Calculated properties

| Crystal | Space group | System | Theory | Remark | Result |
|---|---|---|---|---|---|
| La2MoO6 (lanthanum molybdenum oxide) | P-1, triclinic | - | r2SCAN | - | net magnetic moment μ 0.00 μB per atom |
| Ni6Si5 (nickel silicide) | P2_1/m, monoclinic | - | r2SCAN | - | bulk modulus 178 GPa |
| Y8NiTe4Se3 | R-3m, rhombohedral | - | HSE06 | - | theoretical VBM–CBM gap 0.00 eV |
| BaFe2Ga9 | P6/mmm | - | r2SCAN | - | colour parameter L* 83; a* coordinate in CIELAB color space -1; b* 3; CIELAB chroma C* 3 |
| RbCdInCl6 (rubidium cadmium indium chloride) | P312, trigonal | - | r2SCAN+rVV10 | - | energy spacing of the two uppermost valence bands 0.00 eV |
| TaCrC | P3m1 | +1.5% biaxial strain in the (11-20) plane | PET-OMat-S (machine-learned potential) | - | lowest q = 0 optical phonon frequency ν_opt (minus sign if imaginary) 157.7 cm^-1 |
| BiSe2 (bismuth selenide) | C2/m, monoclinic | negative charge carriers (e⁻) | r2SCAN + SOC | The undoped crystal's own electrons and holes change the coefficient by 10 μV/K or more up to 10¹⁸ per cm³ at 600 K and up to 10¹⁹ at 900 K, and the second set's often at heavier doping and lower temperature too. Those values hang on the gap, and on giving electrons and holes the same relaxation time. r2SCAN usually makes a gap too narrow. HSE06 gives these bands a gap of 0.70 eV | (PF/τ)_max (300 K) 9.1 ×10¹⁰ W/(m K² s); (PF/τ)_max (600 K) 22 ×10¹⁰ W/(m K² s); (PF/τ)_max (900 K) 31 ×10¹⁰ W/(m K² s) |
| Na3Li2IrO6 | C2/m | - | r2SCAN | - | net magnetic moment μ 0.17 μB per atom |